{"compound": "MgCdSe2", "space_group": "P3m1", "method": "PET-MAD-S 1.6+D3(BJ) (machine-learned potential)", "unit cell volume [Å³]": 108.3, "number of atoms in the cell": 4, "volume per atom [Å³]": 27.08}
{"compound": "Au5 In2 Ni1", "space_group": "Pmm2, No. 25", "method": "MACE-MPA-0 (machine-learned potential)", "volume of the conventional unit cell (Z = 1) [Å³]": 144.0, "volume per atom [Å³]": 18.00}
{"compound": "Ag1 Al2 Cu1", "space_group": "P4mm, No. 99", "method": "PBEsol", "cell volume V (Z = 1) [Å³]": 59.42, "volume per atom [Å³]": 14.86}
{"compound": "Bi1 H1 Sr1 Zn1", "space_group": "P3m1, No. 156", "method": "r2SCAN+SOC", "unit-cell volume [Å³]": 90.03, "number of formula units Z": 1}
{"compound": "Cu1 Np1 O1 Sb1", "space_group": "P4/nmm, No. 129", "method": "MACE-MPA-0 (machine-learned potential)", "volume of the unit cell [Å³]": 147.3, "number of atoms in the cell": 8, "volume per atom [Å³]": 18.41}
{"compound": "Cs1 In1", "space_group": "Fd-3m, No. 227", "method": "r2SCAN", "volume of the conventional unit cell (16 atoms) [Å³]": 636.5}
{"compound": "Ag2 Ge1 S2 Se1", "space_group": "Cmc21, No. 36", "method": "PET-OMat-S (machine-learned potential)", "cell volume [Å³]": 579.8, "number of atoms in the cell": 24, "volume per atom [Å³]": 24.16}
{"compound": "InGaS2", "space_group": "C2/c", "method": "r2SCAN+rVV10", "volume of the unit cell [Å³]": 379.7, "number of formula units Z": 4, "volume per atom [Å³]": 23.73}
{"compound": "Cd4 Mg1 Se6 Zn1", "space_group": "P3m1, No. 156", "method": "PBEsol", "volume of the unit cell [Å³]": 321.9, "number of formula units Z": 1, "volume per atom [Å³]": 26.82}
{"compound": "CrAsTe3", "space_group": "R3m", "method": "r2SCAN+rVV10", "unit cell volume (hexagonal axes) [Å³]": 397.2, "number of formula units Z": 3}
{"compound": "Pd1 Ta1", "space_group": "Pmma, No. 51", "method": "HSE06", "unit cell volume [Å³]": 64.24, "number of atoms in the cell": 4}
{"compound": "As2 O1", "space_group": "Pmn21, No. 31", "method": "rev-vdW-DF2", "cell volume (Z = 2) [Å³]": 109.5, "volume per atom [Å³]": 18.25}
{"compound": "Y6Ru5Cu", "space_group": "Immm", "method": "r2SCAN", "conventional cell volume [Å³]": 472.8, "number of atoms in the cell": 24}
{"compound": "S1 Se1 Sn2", "space_group": "R-3m, No. 166", "method": "SevenNet-l3i5 (machine-learned potential)", "unit cell volume (hexagonal axes) [Å³]": 315.8, "number of atoms in the cell": 12}
{"compound": "Na2Ta4O11", "space_group": "R-3c", "method": "MACE-MPA-0 (machine-learned potential)", "conventional cell volume (hexagonal axes, Z = 6) [Å³]": 1257}
{"compound": "C2 Ta1 Zr1", "space_group": "P4/mmm, No. 123", "method": "MACE-MPA-0 (machine-learned potential)", "conventional cell volume (Z = 1) [Å³]": 48.20}
{"compound": "Co1 S3 Y1", "space_group": "Pm-3m, No. 221", "method": "PET-OMat-S (machine-learned potential)", "conventional cell volume [Å³]": 89.59, "number of formula units Z": 1, "volume per atom [Å³]": 17.92}
{"compound": "Cu3 Ir1 Nb2", "space_group": "P63/mmc, No. 194", "method": "PBEsol", "unit cell volume [Å³]": 166.8, "number of formula units Z": 2}
{"compound": "C20H14CuO10", "space_group": "P-1, No. 2", "method": "r2SCAN+rVV10", "volume of the unit cell [Å³]": 409.5, "number of formula units Z": 1, "volume per atom [Å³]": 9.100}
{"compound": "Hg5 Se4 Te1", "space_group": "P3m1, No. 156", "method": "Stillinger-Weber (force field)", "volume of the unit cell [Å³]": 583.8, "number of formula units Z": 2}
{"compound": "C1 F1 La1 N2", "space_group": "Cmcm, No. 63", "method": "vdW-DF-C09", "conventional cell volume (Z = 4) [Å³]": 260.8}
{"compound": "Ba4 C3 Sn1", "space_group": "C2/m, No. 12", "method": "r2SCAN", "cell volume (16 atoms) [Å³]": 519.5, "volume per atom [Å³]": 32.47}
{"compound": "Ag2 Cl4 Zn1", "space_group": "Aem2, No. 39", "method": "PBEsol", "unit-cell volume (28 atoms) [Å³]": 688.8}
{"compound": "AlIn2Se2S2", "space_group": "C2/m", "method": "r2SCAN", "cell volume [Å³]": 309.9, "number of atoms in the cell": 14}
{"compound": "Th4Bi3", "space_group": "I-43d", "method": "r2SCAN+rVV10", "conventional cell volume (28 atoms) [Å³]": 910.0}
{"compound": "MoW", "space_group": "P3m1", "method": "r2SCAN", "unit-cell volume [Å³]": 97.59, "number of formula units Z": 3}
{"compound": "Bi3 Pd2 Sr1 Y1", "space_group": "P4/nmm, No. 129", "method": "r2SCAN", "unit-cell volume (Z = 2) [Å³]": 377.9, "volume per atom [Å³]": 26.99}
{"compound": "Nb11Mo", "space_group": "Cmmm", "method": "PBEsol", "unit cell volume [Å³]": 415.0, "number of formula units Z": 2}
{"compound": "KSnFBr2", "space_group": "P21/m", "method": "r2SCAN+D3(BJ)", "unit-cell volume (10 atoms) [Å³]": 271.1}
{"compound": "Zn3CdS4", "space_group": "Amm2", "method": "HISS+SOC", "conventional cell volume [Å³]": 351.0, "number of atoms in the cell": 16}
{"compound": "Na1 P1 Zn1", "space_group": "P213, No. 198", "method": "HSEsol", "cell volume (Z = 4) [Å³]": 247.1}
{"compound": "L10 FePd", "space_group": "P4/mmm", "method": "PBEsol", "unit cell volume [Å³]": 26.32, "number of formula units Z": 1, "volume per atom [Å³]": 13.16}